Simulation summary

* CsReO4 (P213): PBE0 (remark: without LO-TO splitting) highest-frequency Γ mode without LO–TO splitting 1035 cm⁻¹
* tetragonal Mg12RhIn3 (No. 123): r²SCAN cell volume per atom 20.9 Å³ per atom